ordered W0.5Mo0.5Si2 (space group #70), lead replacing molybdenum (Pb(Mo)), 1 in 4
functional: SevenNet-l3i5 (machine-learned potential)
substitution energy E_sub: 6.0 eV